According to r²SCAN+SOC, PtGa [P213] (remark: The undoped crystal's own electrons and holes change the coefficient by 10 μV/K or more up to 10²¹ per cm³ at 300 K, up to 10²¹ at 600 K and up to 10²¹ at 900 K, and the second set's often at heavier doping and lower temperature too. Those values hang on the overlap, and on giving electrons and holes the same relaxation time. HSE06 gives these bands no gap) has a Seebeck coefficient α at 300 K without doping of 17 μV K⁻¹, a Seebeck coefficient α at 600 K without doping of 30 μV K⁻¹ and a Seebeck coefficient α at 900 K without doping of 36 μV K⁻¹. According to HSE06+SOC, ZrTe5 [Cm] has an intrinsic thermopower along the most conductive direction at 300 K of 47 μV K⁻¹, an intrinsic thermopower along the most conductive direction at 600 K of 54 μV K⁻¹, an intrinsic thermopower along the most conductive direction at 900 K of 41 μV K⁻¹, an intrinsic S at T = 300 K along the principal axis with the second-largest σ of 147 μV K⁻¹, an intrinsic S at T = 600 K along the principal axis with the second-largest σ of 33 μV K⁻¹ and an intrinsic S at T = 900 K along the principal axis with the second-largest σ of 20 μV K⁻¹. At the HSE06+SOC level, tetragonal ZrOS [P4/nmm] shows a Seebeck coefficient α at 900 K without doping of -247 μV K⁻¹. According to r²SCAN+SOC, BiTeCl (bismuth telluride chloride) [P63mc] (remark: The undoped crystal's own electrons and holes change the coefficient by 10 μV/K or more up to 10¹⁸ per cm³ at 600 K and up to 10¹⁹ at 900 K, and the second set's often at heavier doping and lower temperature too. Those values, of which some even have their sign reversed, hang on the gap, and on giving electrons and holes the same relaxation time. r2SCAN usually makes a gap too narrow. HSE06 gives these bands a gap of 0.78 eV) has a Seebeck coefficient along a at zero doping and T = 300 K of -522 μV K⁻¹, a Seebeck coefficient along a at zero doping and T = 600 K of -358 μV K⁻¹, a Seebeck coefficient along a at zero doping and T = 900 K of -280 μV K⁻¹, an undoped thermopower at 300 K with ∇T along c of 338 μV K⁻¹, an undoped thermopower at 600 K with ∇T along c of 258 μV K⁻¹ and an undoped thermopower at 900 K with ∇T along c of 224 μV K⁻¹. According to HSE06+SOC, InAgGeTe4 [I-4] has a Seebeck coefficient α at 600 K without doping of 93 μV K⁻¹ and a Seebeck coefficient α at 900 K without doping of 104 μV K⁻¹. At the r²SCAN+SOC level, ZrAg2Te3 [C2/m] (remark: The undoped crystal's own electrons and holes change the coefficient by 10 μV/K or more up to 10¹⁹ per cm³ at 600 K and up to 10²⁰ at 900 K, and the second set's often at heavier doping and lower temperature too. Those values hang on the gap, and on giving electrons and holes the same relaxation time. r2SCAN usually makes a gap too narrow) shows an intrinsic thermopower along the most conductive direction at 300 K of -202 μV K⁻¹, an intrinsic thermopower along the most conductive direction at 600 K of -142 μV K⁻¹, an intrinsic thermopower along the most conductive direction at 900 K of -57 μV K⁻¹, an intrinsic S at T = 300 K along the principal axis with the second-largest σ of 631 μV K⁻¹, an intrinsic S at T = 600 K along the principal axis with the second-largest σ of 308 μV K⁻¹ and an intrinsic S at T = 900 K along the principal axis with the second-largest σ of 189 μV K⁻¹. According to HSE06+SOC, Be2Sn2As3P [C2] has an intrinsic thermopower along the most conductive direction at 600 K of -75 μV K⁻¹, an intrinsic thermopower along the most conductive direction at 900 K of -52 μV K⁻¹, an intrinsic S at T = 600 K along the principal axis with the second-largest σ of -192 μV K⁻¹, an intrinsic S at T = 900 K along the principal axis with the second-largest σ of -120 μV K⁻¹, an intrinsic S at T = 600 K along the principal axis with the smallest σ of 575 μV K⁻¹ and an intrinsic S at T = 900 K along the principal axis with the smallest σ of 402 μV K⁻¹. At the r²SCAN+SOC level, In3AsTe3 [Cm] (remark: The undoped crystal's own electrons and holes change the coefficient by 10 μV/K or more up to 10¹⁸ per cm³ at 300 K, up to 10¹⁹ at 600 K and up to 10²⁰ at 900 K, and the second set's often at heavier doping and lower temperature too. Those values, of which some even have their sign reversed, hang on the gap, and on giving electrons and holes the same relaxation time. r2SCAN usually makes a gap too narrow. HSE06 gives these bands a gap of 0.37 eV) shows an intrinsic S at T = 300 K along the principal axis with the smallest σ of -219 μV K⁻¹, an intrinsic S at T = 600 K along the principal axis with the smallest σ of -161 μV K⁻¹ and an intrinsic S at T = 900 K along the principal axis with the smallest σ of -150 μV K⁻¹. At the HSE06+SOC level, BaCuScTe3 [Cmcm] shows a Seebeck coefficient α at 300 K without doping of 251 μV K⁻¹, a Seebeck coefficient α at 600 K without doping of 93 μV K⁻¹ and a Seebeck coefficient α at 900 K without doping of 51 μV K⁻¹. At the r²SCAN+SOC level, Ga2Te5 [I4/m] (remark: The undoped crystal's own electrons and holes change the coefficient by 10 μV/K or more up to 10¹⁸ per cm³ at 900 K, and the second set's often at heavier doping and lower temperature too. Those values hang on the gap, and on giving electrons and holes the same relaxation time. r2SCAN usually makes a gap too narrow. HSE06 gives these bands a gap of 1.44 eV) shows a Seebeck coefficient α at 600 K without doping of -345 μV K⁻¹ and a Seebeck coefficient α at 900 K without doping of -216 μV K⁻¹. According to r²SCAN+SOC, InCuSeS [I212121] (remark: The undoped crystal's own electrons and holes change the coefficient by 10 μV/K or more up to 10¹⁸ per cm³ at 300 K, up to 10¹⁹ at 600 K and up to 10²⁰ at 900 K, and the second set's often at heavier doping and lower temperature too. Those values, of which some even have their sign reversed, hang on the gap, and on giving electrons and holes the same relaxation time. r2SCAN usually makes a gap too narrow. HSE06 gives these bands a gap of 0.97 eV) has a Seebeck coefficient α at 300 K without doping of -260 μV K⁻¹, a Seebeck coefficient α at 600 K without doping of -128 μV K⁻¹ and a Seebeck coefficient α at 900 K without doping of -94 μV K⁻¹. At the r²SCAN+SOC level, marcasite-type ruthenium ditelluride [Pnnm] (remark: The undoped crystal's own electrons and holes change the coefficient by 10 μV/K or more up to 10¹⁸ per cm³ at 600 K and up to 10¹⁹ at 900 K, and the second set's often at heavier doping and lower temperature too. Those values hang on the gap, and on giving electrons and holes the same relaxation time. r2SCAN usually makes a gap too narrow. HSE06 gives these bands a gap of 0.97 eV) shows a Seebeck coefficient along a at zero doping and T = 300 K of 478 μV K⁻¹, a Seebeck coefficient along a at zero doping and T = 600 K of 234 μV K⁻¹, a Seebeck coefficient along a at zero doping and T = 900 K of 109 μV K⁻¹, an undoped thermopower at 300 K with ∇T along b of -16 μV K⁻¹, an undoped thermopower at 600 K with ∇T along b of -69 μV K⁻¹ and an undoped thermopower at 900 K with ∇T along b of -91 μV K⁻¹. At the r²SCAN+SOC level, Rh3ScC [Pm-3m] (remark: The undoped crystal's own electrons and holes change the coefficient by 10 μV/K or more up to 10²⁰ per cm³ at 300 K, up to 10²¹ at 600 K and up to 10²¹ at 900 K, and the second set's often at heavier doping and lower temperature too. Those values hang on the overlap, and on giving electrons and holes the same relaxation time. r2SCAN can close a real gap. HSE06 gives these bands no gap) shows a Seebeck coefficient α at 300 K without doping of 2 μV K⁻¹, a Seebeck coefficient α at 600 K without doping of 33 μV K⁻¹ and a Seebeck coefficient α at 900 K without doping of 37 μV K⁻¹. According to HSE06+SOC, CoMoB [Pnma] has a Seebeck coefficient α at 300 K without doping of 1 μV K⁻¹, a Seebeck coefficient α at 600 K without doping of 5 μV K⁻¹ and a Seebeck coefficient α at 900 K without doping of 8 μV K⁻¹. At the HSE06+SOC level, TaO2 [I41/a] shows a Seebeck coefficient along a at zero doping and T = 900 K of -608 μV K⁻¹ and an undoped thermopower at 900 K with ∇T along c of -320 μV K⁻¹. At the HSE06+SOC level, SnSe3 [P21/m] shows an intrinsic S at T = 300 K along the principal axis with the smallest σ of 8 μV K⁻¹ and an intrinsic S at T = 900 K along the principal axis with the smallest σ of -19 μV K⁻¹. According to r²SCAN+SOC, NbO2 (niobium dioxide) [I41/a] (remark: The undoped crystal's own electrons and holes change the coefficient by 10 μV/K or more up to 10¹⁹ per cm³ at 600 K and up to 10²⁰ at 900 K, and the second set's often at heavier doping and lower temperature too. Those values, of which some even have their sign reversed, hang on the gap, and on giving electrons and holes the same relaxation time. r2SCAN usually makes a gap too narrow. HSE06 gives these bands a gap of 1.27 eV) has a Seebeck coefficient α at 300 K without doping of -584 μV K⁻¹, a Seebeck coefficient α at 600 K without doping of -363 μV K⁻¹ and a Seebeck coefficient α at 900 K without doping of -282 μV K⁻¹. At the HSE06+SOC level, In2MgTe2Se2 [C2] shows a Seebeck coefficient α at 900 K without doping of -490 μV K⁻¹. At the r²SCAN+SOC level, BiAgO2 [P21/m] shows an intrinsic thermopower along the most conductive direction at 900 K of -441 μV K⁻¹, an intrinsic S at T = 900 K along the principal axis with the second-largest σ of -282 μV K⁻¹ and an intrinsic S at T = 900 K along the principal axis with the smallest σ of -527 μV K⁻¹. According to r²SCAN+SOC, RbSb2 [C2/m] (remark: The undoped crystal's own electrons and holes change the coefficient by 10 μV/K or more up to 10¹⁸ per cm³ at 600 K and up to 10¹⁹ at 900 K, and the second set's often at heavier doping and lower temperature too. Those values, of which some even have their sign reversed, hang on the gap, and on giving electrons and holes the same relaxation time. r2SCAN usually makes a gap too narrow. HSE06 gives these bands a gap of 0.83 eV) has a Seebeck coefficient α at 300 K without doping of -383 μV K⁻¹, a Seebeck coefficient α at 600 K without doping of -177 μV K⁻¹ and a Seebeck coefficient α at 900 K without doping of -123 μV K⁻¹. According to r²SCAN+SOC, TiPtO4 [I41md] (remark: The undoped crystal's own electrons and holes change the coefficient by 10 μV/K or more up to 10¹⁹ per cm³ at 900 K, and the second set's often at heavier doping and lower temperature too. Those values hang on the gap, and on giving electrons and holes the same relaxation time. r2SCAN usually makes a gap too narrow. HSE06 gives these bands a gap of 2.34 eV) has a Seebeck coefficient along a at zero doping and T = 600 K of -337 μV K⁻¹, a Seebeck coefficient along a at zero doping and T = 900 K of -277 μV K⁻¹, an undoped thermopower at 600 K with ∇T along c of -194 μV K⁻¹ and an undoped thermopower at 900 K with ∇T along c of -156 μV K⁻¹. At the r²SCAN+SOC level, ZnCd2MgTe4 [I-4] shows a Seebeck coefficient α at 900 K without doping of -539 μV K⁻¹. According to r²SCAN+SOC, Zn2Ca2As3 [C2/m] (remark: The undoped crystal's own electrons and holes change the coefficient by 10 μV/K or more up to 10¹⁸ per cm³ at 600 K and up to 10¹⁹ at 900 K, and the second set's often at heavier doping and lower temperature too. Those values hang on the gap, and on giving electrons and holes the same relaxation time. r2SCAN usually makes a gap too narrow. HSE06 gives these bands a gap of 0.80 eV) has a Seebeck coefficient α at 300 K without doping of -71 μV K⁻¹, a Seebeck coefficient α at 600 K without doping of 19 μV K⁻¹ and a Seebeck coefficient α at 900 K without doping of 59 μV K⁻¹. According to r²SCAN+SOC, BaSe3 [P-421m] (remark: The undoped crystal's own electrons and holes change the coefficient by 10 μV/K or more up to 10¹⁸ per cm³ at 900 K, and the second set's often at heavier doping and lower temperature too. Those values hang on the gap, and on giving electrons and holes the same relaxation time. r2SCAN usually makes a gap too narrow. HSE06 gives these bands a gap of 1.85 eV) has a Seebeck coefficient along a at zero doping and T = 900 K of -369 μV K⁻¹ and an undoped thermopower at 900 K with ∇T along c of -522 μV K⁻¹.